Computed values

1. Li2SiF6 [P321, no. 150]: DFT-r2SCAN degree of cancellation of the positive thermal expansivity contribution by negative-γ phonon modes at T = 300 K (r2SCAN meta-GGA) 0.0 %, Young's modulus × (r2SCAN average linear CTE at 300 K)² 82.5 J/(m³ K²)